DFT results

[r²SCAN+rVV10] KGeAs (P6_3mc, #186): conventional cell volume (6 atoms) = 160.6 Å³